Calculated properties

rhombohedral cesium selenocyanate (CsSeCN) (R3m, no. 160) by r2SCAN+rVV10 → volumetric mass density 2.78 g/cc, cohesive energy 4.37 eV atom⁻¹
rock-salt CaS (Fm-3m), +1.6% biaxial strain in the (001) plane by DFT-PBEsol → volumetric mass density 2.612 g/cc, average nearest-neighbor distance 2.801 Å, min. S–1NN distance 2.801 Å, longest center-to-vertex distance in the S coordination polyhedron 2.861 Å, strain along the (001) plane normal -0.522 %; vs observed: unstrained CaS (oldhamite, Fm-3m): density = 2.58 g/cm³ (298 K)
orthorhombic NaBaPo3 (Cmcm, no. 63) by r2SCAN+rVV10 → volumetric mass density 6.42 g/cc, signed distance to the hull of all other phases (positive above) 92 meV atom⁻¹, cohesive energy 3.10 eV atom⁻¹, electronic density of states at the Fermi level N(EF) 0.32 per eV per atom
TbRhIn5 (P4/mmm) by DFT-PBE → volumetric mass density 8.45 g/cc, signed distance to the hull of all other phases (positive above) -17 meV atom⁻¹, electronic density of states at the Fermi level N(EF) 0.35 per eV per atom
orthorhombic palladium dioxide (PdO2) (Pnnm, no. 58) by DFT-PBE → volumetric mass density 7.09 g/cc, signed distance to the hull of all other phases (positive above) 28 meV atom⁻¹, cohesive energy 3.66 eV atom⁻¹; vs observed: PdO2 (rutile, P42/mnm): density = 7.44 g/cm³ (powder, pycnometric)
orthorhombic BiMn2O2(PO4) (Cmc21, no. 36) by r2SCAN+U → volumetric mass density 5.60 g/cc
orthorhombic YThS4Br (Pmm2, no. 25) by rev-vdW-DF2 → volumetric mass density 4.42 g/cc, signed distance to the hull of all other phases (positive above) 62 meV atom⁻¹
hexagonal sodium hydroxide (NaOH) (P63/mcm, no. 193) by DFT-r2SCAN → volumetric mass density 2.31 g/cc, signed distance to the hull of all other phases (positive above) 35 meV atom⁻¹, cohesive energy 3.49 eV atom⁻¹; vs observed: NaOH (Cmcm): density = 2.03 g/cm³, cohesive energy = 3.4539 eV per atom (enthalpy of atomisation at 298.15 K)
cubic MoP2O7 (Pa-3, no. 205) by r2SCAN+U → volumetric mass density 3.15 g/cc
rhombohedral lithium hexafluoroferrate (Li3FeF6) (R3, no. 146) by r2SCAN+U → volumetric mass density 3.22 g/cc, signed distance to the hull of all other phases (positive above) -8 meV atom⁻¹
hexagonal Os9Cu (P-6m2, no. 187) by DFT-PBE → volumetric mass density 20.84 g/cc, signed distance to the hull of all other phases (positive above) 67 meV atom⁻¹, cohesive energy 7.85 eV atom⁻¹, electronic density of states at the Fermi level N(EF) 0.61 per eV per atom
tetragonal Gd2CrO6 (I-42m, no. 121) by DFT-r2SCAN → volumetric mass density 6.08 g/cc, signed distance to the hull of all other phases (positive above) 29 meV atom⁻¹, cohesive energy 6.11 eV atom⁻¹
monoclinic Ag2MnHfS4 (Pm, no. 6) by r2SCAN+rVV10 → volumetric mass density 5.94 g/cc, signed distance to the hull of all other phases (positive above) 33 meV atom⁻¹, cohesive energy 4.56 eV atom⁻¹
SnSe (Pnma) by vdW-DF-cx → volumetric mass density 6.31 g/cc, signed distance to the hull of all other phases (positive above) -88 meV atom⁻¹, electronic density of states at the Fermi level N(EF) 0.01 per eV per atom; vs observed: density = 6.179 g/cm³
rhombohedral TlNbCl6 (R-3, no. 148) by r2SCAN+rVV10 → volumetric mass density 4.08 g/cc, signed distance to the hull of all other phases (positive above) 10 meV atom⁻¹, cohesive energy 3.65 eV atom⁻¹
CsAuS (Cmcm) by DFT-r2SCAN → volumetric mass density 5.90 g/cc, signed distance to the hull of all other phases (positive above) -30 meV atom⁻¹, cohesive energy 3.27 eV atom⁻¹